Simulation summary

| Compound | Space group | System | Method | Binding energy E_b of one inserted N atom [eV] | Relaxation volume of one N interstitial [Å^3] | ΔM_tot of the cell on adding one N atom [μB] |
|---|---|---|---|---|---|---|
| PdFe2 | Fd-3m, no. 227 | N_i | r2SCAN meta-GGA | -1.63 | 9.5 | -0.27 |